HfTiC2 (R-3m) was studied in GGA-PBEsol, where its net magnetic moment equals 0.00 μB/formula unit.